Computed values

crystal  space group  theory  result
Li4Pa3NpSe8  R-3m, rhombohedral  r2SCAN  energy above hull 33 meV/atom; cohesive energy 4.68 eV/atom; states at Fermi level 0.22 per eV per atom; unenhanced Sommerfeld coefficient 8.5 mJ/(mol K²); density 6.96 g/cm³; formation energy with spin-orbit coupling -1.535 eV/atom
La5Cu2Ag  I4/mcm, tetragonal  r2SCAN  energy above hull 46 meV/atom; cohesive energy 3.90 eV/atom; states at Fermi level 1.08 per eV per atom; unenhanced Sommerfeld coefficient 20.40 mJ/(mol K²); density 6.73 g/cm³
Th4AmO10  I4/mmm, tetragonal  r2SCAN  energy above hull 21 meV/atom; cohesive energy 7.58 eV/atom; states at Fermi level 0.11 per eV per atom; unenhanced Sommerfeld coefficient 3.9 mJ/(mol K²); density 10.27 g/cm³; formation energy with spin-orbit coupling -3.978 eV/atom
CaMg3Ag2  P6/mmm, hexagonal  r2SCAN  energy above hull 34 meV/atom; cohesive energy 2.34 eV/atom; states at Fermi level 0.41 per eV per atom; unenhanced Sommerfeld coefficient 5.76 mJ/(mol K²); density 3.98 g/cm³
FePd8In2  Immm  r2SCAN  energy above hull 91 meV/atom; cohesive energy 4.16 eV/atom; states at Fermi level 0.57 per eV per atom; unenhanced Sommerfeld coefficient 14.7 mJ/(mol K²); density 10.51 g/cm³
Pd5AlSn  P4/mmm  r2SCAN  energy above hull 85 meV/atom; cohesive energy 4.46 eV/atom; states at Fermi level 0.28 per eV per atom; unenhanced Sommerfeld coefficient 4.62 mJ/(mol K²); density 9.77 g/cm³; formation energy with spin-orbit coupling -0.551 eV/atom
TiNb2Zn  P4mm, tetragonal  r2SCAN  energy above hull 59 meV/atom; cohesive energy 4.83 eV/atom; states at Fermi level 0.83 per eV per atom; unenhanced Sommerfeld coefficient 7.84 mJ/(mol K²); density 7.41 g/cm³
Mg6Ag2In  Immm, orthorhombic  r2SCAN  energy above hull 41 meV/atom; cohesive energy 2.16 eV/atom; states at Fermi level 0.31 per eV per atom; unenhanced Sommerfeld coefficient 6.66 mJ/(mol K²); density 4.09 g/cm³